## CaAgCu4 (No. 119)
PBEsol results
C33: 147.4 GPa
C44: 37.34 GPa
ν (Hill average): 0.346
v_L (polycrystal): 4.487 km s⁻¹
polycrystalline shear wave velocity: 2.175 km s⁻¹
elastic-constant Debye temperature T_D: 297.6 K

## ZnMnGe2O6 (C2/c)
r²SCAN+U shifted to the HSE06 gap results
long-wavelength limit of the optical refractive index n_∞: 1.81
ion-clamped dielectric constant: 3.28
589 nm refractive index: 1.84
birefringence in the long-wavelength limit: 0.034
birefringence value (Δn) at λ = 589 nm: 0.034
direct absorption onset at α = 1 μm⁻¹: 3.97 eV

## Y2Cu2Se (No. 187), on the lattice of Y2Cu2Te
HSE06 results
theoretical E_gap: 0.00 eV

## non-crystalline (Al2O3)0.242(SnO2)0.484(ZnO)0.273
r2SCAN results
remark: a learned potential made the glass
ε(0): 11.992

## SrSe3 (Pc)
HSE06 results
heat of formation: -1.09 eV/atom

## Ca2PbCdCl8 (No. 10)
HSE06 results
theoretical minimum vertical gap between the valence and conduction bands: 5.20 eV
theoretical band gap with SOC: 4.34 eV
theoretical SOC-corrected minimum direct gap: 4.54 eV

## Fe3As2O8 (No. 2), -2% biaxial strain in the (001) plane
r²SCAN+rVV10 results
theoretical E_gap: 0.54 eV

## NbHf2SiC4 (No. 156)
r2SCAN results
remark: without LO-TO splitting
highest phonon wavenumber at q = 0 (without LO–TO splitting): 713 cm⁻¹

## Ta8Tc (I4/mmm)
r2SCAN results
ε_2^inter(0.5 eV): 110
ε_2^inter(0.75 eV): 45
ε_2^inter(1 eV): 21
ε_2^inter(1.25 eV): 13
ε_2^inter(1.5 eV): 12
ε_2^inter(2 eV): 16

## Mo3Al (No. 225), on the lattice of Fe3Al
TM results
near-Fermi-level density of states (DOS, window half-width ≈ 0.2 eV): 0.508 states/eV per atom
average v_F: 6.383 10⁵ m/s

## C13H15N3O3 (No. 9)
r²SCAN+rVV10 results
E_above_hull: 141 meV atom⁻¹
cohesive energy: 4.93 eV/atom
mass density: 1.49 g cm⁻³

## elpasolite Cs2NaCeCl6
r²SCAN+U results
E_above_hull: 0.0 meV atom⁻¹
mass density: 3.23 g cm⁻³

## Cd2GeSiAs4 (I-4), O on As's site
r²SCAN+rVV10 with HSE06 band edges results
(+/0) level relative to the valence band maximum: 0.26 eV
(+/0) level's depth below the conduction band minimum: 0.75 eV
(0/−) level relative to the valence band maximum: 0.39 eV
(0/−) level's depth below the conduction band minimum: 0.62 eV

## Sr4Bi2O9 (No. 14)
r²SCAN + spin-orbit coupling results
spin splitting of the valence band: 0.00 meV
linear-in-k valence-band spin-splitting parameter: 0.00 eV Å
spin-splitting energy ΔE (CB): 0.00 meV
CB spin-splitting coefficient α: 0.00 eV Å

## H2S (No. 57)
r²SCAN + spin-orbit coupling results
spin splitting of the valence band: 0.00 meV
linear-in-k valence-band spin-splitting parameter: 0.00 eV Å
spin-splitting energy ΔE (CB): 0.00 meV
CB spin-splitting coefficient α: 0.00 eV Å

## Mg3CdCu6Si2 (No. 156)
r2SCAN results
ΔE_mix vs. P63/mmc Mg2Cu3Si and P63/mmc Cd2Cu3Si: -6.372 meV atom⁻¹